Within DFT (r2SCAN), In1 Mg1 Rh2 in Fm-3m is found to have a colour CIELAB (L*) of 78, a colour CIELAB (a*) of 1, a colour CIELAB (b*) of 3 and a colour CIELAB (C*) of 3.

Within DFT (r2SCAN), Pd4 Zn1 in Fdd2 is found to have a colour CIELAB (L*) of 83, a colour CIELAB (a*) of 0.00, a colour CIELAB (b*) of 3 and a colour CIELAB (C*) of 3.

Within r2SCAN+rVV10, Ca3 La1 Se4 in I4/mmm is found to have a colour CIELAB (L*) of 37, a colour CIELAB (a*) of 1, a colour CIELAB (b*) of -13 and a colour CIELAB (C*) of 13.

Ca3Mg9Rh2 in Immm was studied in DFT (r2SCAN), where its colour CIELAB (L*) equals 85, its colour CIELAB (a*) equals 3, its colour CIELAB (b*) equals 1 and its colour CIELAB (C*) equals 3.

Ir2 Nb5 Ta1 in P-4m2 was studied in DFT (r2SCAN), where its colour CIELAB (L*) equals 84, its colour CIELAB (a*) equals -1, its colour CIELAB (b*) equals 1 and its colour CIELAB (C*) equals 1.

Within DFT (r2SCAN), La2RhGe3 in Pmm2 is found to have a colour CIELAB (L*) of 77, a colour CIELAB (a*) of -2, a colour CIELAB (b*) of 5 and a colour CIELAB (C*) of 6.

Within DFT (r2SCAN), Ag3 Au1 Ba2 Ga4 in P-4m2 is found to have a colour CIELAB (L*) of 85, a colour CIELAB (a*) of 1, a colour CIELAB (b*) of 5 and a colour CIELAB (C*) of 5.

Within DFT (r2SCAN), Cu1 Fe4 Zr1 in F-43m is found to have a colour CIELAB (L*) of 81, a colour CIELAB (a*) of -2, a colour CIELAB (b*) of 7 and a colour CIELAB (C*) of 7.

Within r2SCAN+rVV10, BiInSn2Te4 in I-4m2 is found to have a colour CIELAB (L*) of 86, a colour CIELAB (a*) of 1, a colour CIELAB (b*) of -1 and a colour CIELAB (C*) of 2.

InTi3N2 in P63/mmc was studied in DFT (r2SCAN), where its colour CIELAB (L*) equals 80, its colour CIELAB (a*) equals 2, its colour CIELAB (b*) equals 1 and its colour CIELAB (C*) equals 3.

Within DFT (r2SCAN), Au1 Pd1 Sc1 Y1 in F-43m is found to have a colour CIELAB (L*) of 75, a colour CIELAB (a*) of 0.00, a colour CIELAB (b*) of 32 and a colour CIELAB (C*) of 32.

Al4 Y5 Zn1 in P4/mmm was studied in DFT (r2SCAN), where its colour CIELAB (L*) equals 82, its colour CIELAB (a*) equals 1, its colour CIELAB (b*) equals 2 and its colour CIELAB (C*) equals 2.

Within DFT (r2SCAN), Ga2 Pd9 Te1 in P4/mmm is found to have a colour CIELAB (L*) of 84, a colour CIELAB (a*) of 0.00, a colour CIELAB (b*) of 1 and a colour CIELAB (C*) of 1.

Ga1 Mg1 Rh2 in P4/mmm was studied in DFT (r2SCAN), where its colour CIELAB (L*) equals 76, its colour CIELAB (a*) equals 1, its colour CIELAB (b*) equals 0.00 and its colour CIELAB (C*) equals 1.

Within DFT (r2SCAN), Ca1 Mg2 Pd3 in P4/mmm is found to have a colour CIELAB (L*) of 84, a colour CIELAB (a*) of 0.00, a colour CIELAB (b*) of 8 and a colour CIELAB (C*) of 8.

Th2 Zn1 in I4/mcm was studied in DFT (r2SCAN), where its colour CIELAB (L*) equals 90, its colour CIELAB (a*) equals 0.00, its colour CIELAB (b*) equals 0.00 and its colour CIELAB (C*) equals 0.00.

Within DFT (r2SCAN), Ag1 Pt2 Rh1 in P4/mmm is found to have a colour CIELAB (L*) of 87, a colour CIELAB (a*) of 0.00, a colour CIELAB (b*) of 4 and a colour CIELAB (C*) of 4.

Within DFT (r2SCAN), Ge2 Rh4 Zn1 in P4/mmm is found to have a colour CIELAB (L*) of 75, a colour CIELAB (a*) of 0.00, a colour CIELAB (b*) of 2 and a colour CIELAB (C*) of 2.

Ni2RuZnC in P4/mmm was studied in DFT (r2SCAN), where its colour CIELAB (L*) equals 80, its colour CIELAB (a*) equals -2, its colour CIELAB (b*) equals 15 and its colour CIELAB (C*) equals 15.

Ba2InSn3 in Cm was studied in DFT (r2SCAN), where its colour CIELAB (L*) equals 73, its colour CIELAB (a*) equals -1, its colour CIELAB (b*) equals -3 and its colour CIELAB (C*) equals 3.

Within DFT (r2SCAN), Al1 Sb2 Ti5 in I4/mcm is found to have a colour CIELAB (L*) of 73, a colour CIELAB (a*) of 3, a colour CIELAB (b*) of 3 and a colour CIELAB (C*) of 5.

Within DFT (r2SCAN), filled skutterudite SmFe4P12 is found to have a colour CIELAB (L*) of 74, a colour CIELAB (a*) of 1, a colour CIELAB (b*) of 1 and a colour CIELAB (C*) of 2.

Within DFT (r2SCAN), V2Ru5Ge in Pbam is found to have a colour CIELAB (L*) of 85, a colour CIELAB (a*) of 0.00, a colour CIELAB (b*) of -1 and a colour CIELAB (C*) of 1.

Within DFT (r2SCAN), high-temperature LaIr<sub>2</sub>Si<sub>2</sub> is found to have a colour CIELAB (L*) of 75, a colour CIELAB (a*) of -2, a colour CIELAB (b*) of 7 and a colour CIELAB (C*) of 7.

Within DFT (r2SCAN), Ir1 Pd3 Pt4 in I4/mmm is found to have a colour CIELAB (L*) of 90, a colour CIELAB (a*) of 0.00, a colour CIELAB (b*) of 3 and a colour CIELAB (C*) of 3.

Mo7 W5 in C2/m was studied in DFT (r2SCAN), where its colour CIELAB (L*) equals 80, its colour CIELAB (a*) equals 1, its colour CIELAB (b*) equals 0.00 and its colour CIELAB (C*) equals 1.

Within DFT (r2SCAN), Ir1 Ru1 Ti2 in Fm-3m is found to have a colour CIELAB (L*) of 78, a colour CIELAB (a*) of 2, a colour CIELAB (b*) of -3 and a colour CIELAB (C*) of 3.

Ag5 Ga4 Zn1 in C2/m was studied in DFT (r2SCAN), where its colour CIELAB (L*) equals 90, its colour CIELAB (a*) equals -1, its colour CIELAB (b*) equals 1 and its colour CIELAB (C*) equals 1.

η-AuSn4 in Ccce was studied in DFT (r2SCAN), where its colour CIELAB (L*) equals 90, its colour CIELAB (a*) equals -1, its colour CIELAB (b*) equals 0.00 and its colour CIELAB (C*) equals 1.

Cd1 Ga3 Sr1 in I-4m2 was studied in DFT (r2SCAN), where its colour CIELAB (L*) equals 82, its colour CIELAB (a*) equals 1, its colour CIELAB (b*) equals 2 and its colour CIELAB (C*) equals 2.

Ag1 Se4 Sn2 in Fd-3m was studied in r2SCAN+rVV10, where its colour CIELAB (L*) equals 61, its colour CIELAB (a*) equals -3, its colour CIELAB (b*) equals -2 and its colour CIELAB (C*) equals 4.

Ga2 Y1 Zn1 in Cmcm was studied in DFT (r2SCAN), where its colour CIELAB (L*) equals 81, its colour CIELAB (a*) equals -1, its colour CIELAB (b*) equals 1 and its colour CIELAB (C*) equals 1.